Crystal, Symmetry, Method, Result
14H-SiC, -, DFT-PBEsol, unit cell volume 289.8 Å³; number of formula units Z 14; volume per atom 10.35 Å³
SO2, Aea2, rev-vdW-DF2, unit cell volume 207.2 Å³; number of formula units Z 4; volume per atom 17.27 Å³
tetragonal HfZnPd₆, P4/mmm, DFT (r2SCAN), unit cell volume (16 atoms) 243.2 Å³
wurtzite ZnSe, P63mc, MACE-MPA-0+D3(BJ) (machine-learned potential), unit cell volume 91.68 Å³; number of atoms in the cell 4
α-PbO2-type SnO₂, -, PET-OMAD-S+D3(BJ) (machine-learned potential), unit cell volume 141.0 Å³; number of atoms in the cell 12
cubic WS₃, Pm3̄m, DFT (LDA), unit cell volume (Z = 1) 97.64 Å³
monoclinic CaGa₂Se₂Te₂, C2, DFT (LDA), unit cell volume (14 atoms) 380.1 Å³
monoclinic KAgScTe₃, P2₁/m, r²SCAN+rVV10, unit cell volume (Z = 2) 370.2 Å³